Computed values

1. Sr(NH2)2 (P21/c): r2SCAN+SOC valence-band spin splitting 0.00 meV, VB spin-splitting coefficient α 0.00 eV Å, conduction-band spin splitting 0.00 meV, spin-splitting strength α in the conduction band 0.00 eV Å
2. As3 Ga5 S3 (Pmm2), fluorine substituting for sulfur, 1b (0 0.5 0.8), allowed μ_i giving the lowest defect E_form: r2SCAN with HSE06 band edges defect formation enthalpy with the Fermi energy at midgap 0.67 eV
3. Eu3 P2 S8 (R-3c): r2SCAN+rVV10 distance to the convex hull 13 meV atom⁻¹, cohesive energy E_c 4.39 eV/atom, theoretical density 4.02 g/cm3
4. Sc4HfAg3 (P4/mmm): DFT-r2SCAN unscreened intraband plasma energy 3.77 eV, minimum unscreened plasma energy over polarizations 2.35 eV, lowest volume plasmon energy E_p 11.82 eV, plasmonic quality factor −ε_1/ε_2 at 633 nm 0.44, solar absorptance of an opaque sample 41 %, visible light transmittance of a 10 nm film 43 %
5. Ba3 P3 Sn1 (P21/c): r2SCAN+SOC (remark: The undoped crystal's own electrons and holes change the coefficient by 10 μV/K or more up to 10¹⁸ per cm³ at 900 K, and the second set's often at heavier doping and lower temperature too. Those values hang on the gap, and on giving electrons and holes the same relaxation time. r2SCAN usually makes a gap too narrow. HSE06 gives these bands a gap of 1.37 eV) σ/τ at zero doping and T = 600 K 0.00030 ×10¹⁸ per Ω m s, σ/τ at zero doping and T = 900 K 0.015 ×10¹⁸ per Ω m s
6. Ce1 F6 Na2 (P321): DFT-r2SCAN m_h (∥ ab) 12 m₀, hole effective mass along the c axis 2.5 m₀
7. LiHfIrGe (F-43m): WC C44 107.6 GPa, VRH Poisson's ratio 0.305, polycrystalline longitudinal elastic wave velocity v_l 4.596 km/s, isotropic aggregate V_S 2.436 km/s, Θ_D (elastic) 328.9 K
8. orthorhombic SrSnO3(001)/orthorhombic Sc2Te3(001) junction: r2SCAN+rVV10 work of interfacial separation 1.41 J m⁻², minimum atom–atom distance between film and substrate 1.99 Å, interfacial dipole energy -0.90 eV
9. Al4 Cu1 In1 S8 (R3m): DFT-HSE06 ε_∞ 6.04, index of refraction (n) 2.46, double refraction 0.021, optical reflectivity at photon energies below E_g 0.178, electronic polarisability 38.8 Å³ per formula unit
10. Al1 Rh2 Ti1 (I4/mmm), (100) surface, 4.1 Å thin film: DFT-r2SCAN surface energy σ 2.2 J m⁻²
11. Fe1 O10 Si4 Sr1 (P4/ncc): r2SCAN+U m_e* 0.55 m₀
12. Au3 Bi1 Sr2 (P21/m): DFT-PBEsol shear modulus μ 22 GPa, Young's modulus 59 GPa